[MACE-MPA-0 (machine-learned potential)] tetragonal CoGa2 (P4/mmm, tetragonal): unit cell volume = 44.34 Å³, number of atoms in the cell = 3
[SevenNet-l3i5+D3(BJ) (machine-learned potential)] rhombohedral GaO12Sc6Y (R-3, rhombohedral): cell volume V (hexagonal axes) = 727.5 Å³, number of atoms in the cell = 60
[r²SCAN] D03 Ta3W (Fm-3m): unit-cell volume (Z = 4) = 278.0 Å³
[GGA-PBE] L21 Ni2SnV (remark: not the ground state): volume of the unit cell (Z = 4) = 221.4 Å³, volume per atom = 13.84 Å³
[GGA-PBEsol] monoclinic F6H3K2Na (C2/m, monoclinic): unit cell volume = 362.6 Å³, number of formula units Z = 2, volume per atom = 15.11 Å³
[HSE06] cubic AlCs2H6Li (Fm-3m, cubic): conventional cell volume (40 atoms) = 598.4 Å³
[r²SCAN] tetragonal AlB2Fe2 (P4/mbm, tetragonal): unit-cell volume (Z = 2) = 88.00 Å³
[MACE-MPA-0 (machine-learned potential)] Rh2MnSe6 (P-1): volume of the unit cell (9 atoms) = 178.0 Å³, volume per atom = 19.78 Å³
[MACE-MPA-0 (machine-learned potential)] orthorhombic AgCuO4Sb2 (Pmn2_1, orthorhombic) (remark: doubtful: it relaxed to a cell whose proportions differ from the given one's by over 8%): unit cell volume = 243.6 Å³, number of formula units Z = 2
[r²SCAN] triclinic Ga3O4 (P-1, triclinic): conventional cell volume = 324.2 Å³, number of atoms in the cell = 28
[r2SCAN+rVV10] tetragonal GaIrLa2Sb (P4/mmm, tetragonal): conventional cell volume (Z = 1) = 144.4 Å³
[GGA-PBEsol] monoclinic Al2Cu2Se3Te (C2, monoclinic): volume of the unit cell (16 atoms) = 361.3 Å³
[r²SCAN] tetragonal BiGa2Mg4 (I-4m2, tetragonal): volume of the conventional unit cell = 643.7 Å³, number of atoms in the cell = 28
[SevenNet-l3i5+D3(BJ) (machine-learned potential)] In4GaAs3Sb2 (Cm): unit cell volume = 594.8 Å³, number of atoms in the cell = 20
[GGA-PBEsol] orthorhombic Ca2O6SnZr (Pmm2, orthorhombic): unit cell volume = 136.3 Å³, number of formula units Z = 1
[PBE+U] KGdAsP (P212121): unit cell volume (16 atoms) = 463.7 Å³, volume per atom = 28.98 Å³
[r²SCAN] hexagonal PdPrZn (P-62m, hexagonal): unit-cell volume = 191.0 Å³, number of atoms in the cell = 9
[r²SCAN] La2TiVN5 (Cmc21): cell volume = 490.7 Å³, number of formula units Z = 4, volume per atom = 13.63 Å³
[r²SCAN] orthorhombic Cs2SnZn (Cmcm, orthorhombic): unit-cell volume = 706.1 Å³, number of atoms in the cell = 16
[r2SCAN+rVV10] RbZn4AsP2 (P4/mmm): volume of the unit cell = 166.8 Å³, number of formula units Z = 1, volume per atom = 20.85 Å³
[GGA-PBE] monoclinic I2O6Pb (C2/c, monoclinic): unit cell volume = 647.6 Å³, number of atoms in the cell = 36
[r²SCAN] tetragonal AsCaPPd2 (I4mm, tetragonal): volume of the unit cell = 177.6 Å³, number of formula units Z = 2, volume per atom = 17.76 Å³
[GGA-PBEsol] tetragonal LiSc (P4/mmm, tetragonal): unit-cell volume = 42.83 Å³, number of formula units Z = 1, volume per atom = 21.41 Å³
[GGA-PBEsol] tetragonal LiMg4Sn2 (P4/mmm, tetragonal): cell volume (Z = 1) = 161.4 Å³